{"compound": "PtWCl6", "space_group": "C2/m", "method": "r²SCAN+rVV10", "volume of the unit cell (Z = 4) [Å³]": 776.0, "volume per atom [Å³]": 24.25}
{"compound": "HfTi2V2N5", "space_group": "R-3m", "method": "PET-OMat-S (machine-learned potential)", "cell volume V (hexagonal axes, 30 atoms) [Å³]": 292.5}
{"compound": "Ba3VSe5", "space_group": "I4/mcm", "method": "r²SCAN+rVV10", "unit cell volume (36 atoms) [Å³]": 1080}
{"compound": "B2 CeTe", "method": "r²SCAN+rVV10", "unit-cell volume [Å³]": 59.00, "number of formula units Z": 1}
{"compound": "KAg2PS4", "space_group": "I-42m", "method": "hybrid DFT (HSE06)", "conventional cell volume [Å³]": 371.2, "number of formula units Z": 2}
{"compound": "Zr5Sb3", "space_group": "Pnma", "method": "DFT (r2SCAN)", "volume of the unit cell (32 atoms) [Å³]": 729.3, "volume per atom [Å³]": 22.79}
{"compound": "YBi2Pb", "space_group": "P4/mmm", "method": "WC", "cell volume V (Z = 1) [Å³]": 114.9, "volume per atom [Å³]": 28.73}
{"compound": "LiSbO2", "space_group": "P4/nmm", "method": "hybrid DFT (HSE06)", "volume of the unit cell [Å³]": 108.6, "number of formula units Z": 2}
{"compound": "ordered ZnSe0.25Te0.75", "space_group": "R-3m", "method": "DFT (PBEsol)", "conventional cell volume (hexagonal axes, 24 atoms) [Å³]": 517.0}
{"compound": "LaAuZn3", "space_group": "Cmcm", "method": "DFT (r2SCAN)", "unit cell volume (20 atoms) [Å³]": 399.4}
{"compound": "V4Ni5Sb5", "space_group": "I-4", "method": "r²SCAN+rVV10", "conventional cell volume (28 atoms) [Å³]": 489.2}
{"compound": "BiI", "space_group": "Pm-3m", "method": "DFT-LDA", "unit cell volume [Å³]": 60.85, "number of atoms in the cell": 2}
{"compound": "Ga2C", "space_group": "P6_3/mmc", "method": "PET-MAD-S 1.6 (machine-learned potential)", "unit cell volume (6 atoms) [Å³]": 82.80}
{"compound": "green phase BaYb2CuO5", "method": "DFT (r2SCAN)", "volume of the conventional unit cell (36 atoms) [Å³]": 476.6, "volume per atom [Å³]": 13.24}
{"compound": "ordered Sc0.5In0.5N", "space_group": "I4_1/amd", "method": "SevenNet-0+D3(BJ) (machine-learned potential)", "cell volume [Å³]": 191.8, "number of atoms in the cell": 16, "volume per atom [Å³]": 11.99}
{"compound": "PdTe", "space_group": "Fm-3m", "method": "WC", "cell volume (Z = 4) [Å³]": 167.3}
{"compound": "Hf2Ta2CN", "space_group": "Cmmm", "method": "DFT (r2SCAN)", "unit cell volume [Å³]": 176.5, "number of atoms in the cell": 12}
{"compound": "Bi2Pb2O7", "space_group": "Fd-3m", "method": "hybrid DFT (HSE06)", "unit-cell volume [Å³]": 1281, "number of formula units Z": 8}
{"compound": "AgAuGa2O4", "space_group": "R3m", "method": "DFT (r2SCAN)", "unit cell volume (hexagonal axes, Z = 6) [Å³]": 576.0}
{"compound": "Zn2SeTe", "space_group": "P-4m2", "method": "DFT (PBEsol)", "unit-cell volume [Å³]": 100.5, "number of formula units Z": 1}
{"compound": "Pb3C", "space_group": "Cmme", "method": "DFT (r2SCAN)", "unit cell volume [Å³]": 419.9, "number of atoms in the cell": 16}
{"compound": "AuAlS2", "space_group": "R-3m", "method": "DFT (r2SCAN)", "volume of the conventional unit cell (hexagonal axes, 12 atoms) [Å³]": 232.0}
{"compound": "beta-Si3N4", "space_group": "P6_3/m", "method": "PW91", "volume of the conventional unit cell (Z = 2) [Å³]": 150.5}
{"compound": "HfWB", "space_group": "P3m1", "method": "DFT (PBEsol)", "cell volume V [Å³]": 43.22, "number of formula units Z": 1}
{"compound": "C6H6IP", "space_group": "P2_1/m", "method": "PET-OMat-S+D3(BJ) (machine-learned potential)", "volume of the conventional unit cell [Å³]": 360.3, "number of formula units Z": 2}
{"compound": "matlockite-type BaFBr", "space_group": "P4/nmm", "method": "PBEsol+D3(BJ)", "volume of the unit cell (6 atoms) [Å³]": 142.9}
{"compound": "Pr3Nd2Pt2Bi", "space_group": "I-42m", "method": "DFT (r2SCAN)", "unit cell volume [Å³]": 932.8, "number of atoms in the cell": 32}
{"compound": "CsYbI3", "space_group": "Pnma", "method": "DFT (PBE)", "conventional cell volume [Å³]": 943.0, "number of formula units Z": 4, "volume per atom [Å³]": 47.15}
{"compound": "MgZnSe2", "space_group": "Pmn2_1", "method": "B3PW91", "unit cell volume [Å³]": 184.4, "number of formula units Z": 2}
{"compound": "Sc5Ir4Si10", "space_group": "P4/mbm", "method": "DFT (r2SCAN)", "cell volume [Å³]": 622.1, "number of formula units Z": 2}
{"compound": "Mn2Fe21B6", "space_group": "Fm-3m", "method": "DFT (r2SCAN)", "conventional cell volume [Å³]": 1217, "number of atoms in the cell": 116, "volume per atom [Å³]": 10.49}
{"compound": "NaAgTe", "space_group": "Cmme", "method": "PET-MAD-S 1.6+D3(BJ) (machine-learned potential)", "unit cell volume [Å³]": 361.5, "number of atoms in the cell": 12}